Ba6Rh2AsBr3 [C2/m] / r2SCAN+rVV10 / field gradient Vzz (Rh): -0.34 ×10²¹ V/m² / field gradient's asymmetry (Rh): 0.08 / field gradient Vzz (As): 4.07 ×10²¹ V/m² / field gradient's asymmetry (As): 0.01 / quadrupole coupling size (As): 30.6 MHz / highest NQR line (As): 15.3 MHz
Sc4PdGaAl2 [R-3m] / DFT (r2SCAN) / field gradient Vzz (Pd): 1.54 ×10²¹ V/m² / field gradient's asymmetry (Pd): 0.00 / quadrupole coupling size (Pd): 24.6 MHz / highest NQR line (Pd): 7.39 MHz / field gradient Vzz (Ga): -0.69 ×10²¹ V/m² / field gradient's asymmetry (Ga): 0.00
Cu4ZnS4 [I-42m] / DFT (r2SCAN) / field gradient Vzz (Zn): -0.03 ×10²¹ V/m² / field gradient Vzz (S): 4.50 ×10²¹ V/m² / field gradient's asymmetry (S): 0.02 / quadrupole coupling size (S): 7.55 MHz / highest NQR line (S): 3.78 MHz
Sc2Ni3Pd3 [Pmmm] / DFT (r2SCAN) / field gradient Vzz (Sc): -0.21 ×10²¹ V/m² / field gradient's asymmetry (Sc): 0.98 / quadrupole coupling size (Sc): 1.13 MHz / highest NQR line (Sc): 0.218 MHz
Y2Ru3 [Cmce] / DFT (r2SCAN) / field gradient Vzz (Y): 4.71 ×10²¹ V/m² / field gradient's asymmetry (Y): 0.70
Li2Mn5O10 [P-1] / r2SCAN+U / field gradient Vzz (Li): -0.042 ×10²¹ V/m² / field gradient's asymmetry (Li): 0.80 / quadrupole coupling size (Li): 0.040 MHz / highest NQR line (Li): 0.022 MHz
beta-PrZnPO [R-3m] / DFT (r2SCAN) / field gradient Vzz (Zn): 2.38 ×10²¹ V/m² / field gradient's asymmetry (Zn): 0.00 / quadrupole coupling size (Zn): 7.01 MHz / highest NQR line (Zn): 2.10 MHz
La2FeRuSi2 [P-4m2] / DFT (r2SCAN) / field gradient Vzz (Ru): 4.08 ×10²¹ V/m² / field gradient's asymmetry (Ru): 0.00 / quadrupole coupling size (Ru): 45.3 MHz / highest NQR line (Ru): 13.6 MHz / field gradient Vzz (Si): -0.45 ×10²¹ V/m² / field gradient's asymmetry (Si): 0.43